r2SCAN+rVV10 predicts that C12H11BrO4S [P-1] has a distance to the convex hull of 268 meV/atom, a crystal binding energy relative to isolated atoms of 4.86 eV atom⁻¹ and a mass density of 1.82 g/cm³.
r2SCAN+U predicts that MgMnSiO5 [P-1] has a distance to the convex hull of 62 meV/atom and a mass density of 3.94 g/cm³.